First-principles data

Q: What does r2SCAN with HSE06 band edges give for antisite thulium on the silver sublattice in TmAgSe₂ (P2₁2₁2₁) (in the growth that favours it most) (remark: further charges may be stable)?
A: The formation energy (E_F = E_g/2) is 2.21 eV.

Task: estimate the r2SCAN+rVV10 with HSE06 band edges result for interstitial H in InAsSe3 (C2/m) (in the growth that favours it most).
Answer: formation energy (E_F = E_g/2) 0.90 eV

Task: estimate the r2SCAN with HSE06 band edges result for O vacancy in Cd4Al6MoO16 (I-43m) (site 24g at 0.14 0.14 0.57, in the growth that favours it most) (remark: further charges may be stable).
Answer: formation energy (E_F = E_g/2) 1.61 eV

Q: What does r2SCAN with HSE06 band edges give for a nitrogen interstitial in CaCN₂ (R3̄m) (in the growth that favours it most)?
A: The formation energy (E_F = E_g/2) is 4.60 eV.

Task: estimate the r2SCAN with HSE06 band edges result for Sn on Bi's site in Y3BiO7 (P-1) (site 1b at 0 0 0.5, in equilibrium with the phases into which the crystal would decompose) (remark: further charges may be stable).
Answer: formation energy (E_F = E_g/2) 0.59 eV

Task: estimate the r2SCAN+rVV10 with HSE06 band edges result for tin on the arsenic site in CsCdAsSe₃ (P2₁/c) (in the growth that favours it most).
Answer: formation energy (E_F = E_g/2) 0.64 eV

Task: estimate the r2SCAN+rVV10 with HSE06 band edges result for the tellurium vacancy in GeAs₄Te₇ (P3̄m1) (site 2d at 1/3 2/3 0.65, in the growth that favours it most) (remark: further charges may be stable).
Answer: formation energy (E_F = E_g/2) 0.93 eV

Q: What does r2SCAN with HSE06 band edges give for F on O's site in NaHf2(AsO4)3 (R-3c) (site 36f at 0.02 0.18 0.92, in the growth that favours it most) (remark: further charges may be stable)?
A: The formation energy (E_F = E_g/2) is 1.27 eV.

Q: What does r2SCAN with HSE06 band edges give for lithium on the calcium site in Ca₂Al₂O₅ (Ima2) (in the growth that favours it most) (remark: further charges may be stable)?
A: The formation energy (E_F = E_g/2) is 0.11 eV.

Q: What does r2SCAN with HSE06 band edges give for antisite tellurium on the zinc sublattice in Ca₃Zn₃Te₂O₁₂ garnet (in the growth that favours it most) (remark: further charges may be stable)?
A: The formation energy (E_F = E_g/2) is 1.77 eV.

Task: estimate the r2SCAN with HSE06 band edges result for nitrogen on the sulfur site in sulvanite-type Cu₃NbS₄ (in the growth that favours it most).
Answer: formation energy (E_F = E_g/2) 2.62 eV

Q: What does r2SCAN with HSE06 band edges give for the sodium vacancy in moskvinite KNa₂YSi₆O₁₅ (in the growth that favours it most) (remark: further charges may be stable)?
A: The formation energy (E_F = E_g/2) is 0.57 eV.

Q: What does r2SCAN with HSE06 band edges give for Ga on Zn's site in Zn2GaO2N (Cmc21) (in equilibrium with the phases into which the crystal would decompose) (remark: further charges may be stable)?
A: The formation energy (E_F = E_g/2) is -0.84 eV.

Q: What does r2SCAN with HSE06 band edges give for an aluminum interstitial in GaAl₂N₃ (Cm) (in the growth that favours it most) (remark: further charges may be stable)?
A: The formation energy (E_F = E_g/2) is 6.79 eV.

Task: estimate the r2SCAN+rVV10 with HSE06 band edges result for sulfur on the oxygen site in Au₂O(SeO₃)₂ (Pba2) (site 2a at 0 0 0.69, in equilibrium with the phases into which the crystal would decompose) (remark: further charges may be stable).
Answer: formation energy (E_F = E_g/2) 4.80 eV

Q: What does r2SCAN with HSE06 band edges give for nitrogen on the phosphorus site in Ag₃Sn₂Si₃P₆ (I4̄3m) (in the growth that favours it most)?
A: The formation energy (E_F = E_g/2) is 1.88 eV.